{"formula": "CuAlSTe", "sg": "Cc", "xc": "vdW-DF-cx", "electron effective mass [m0]": 0.16}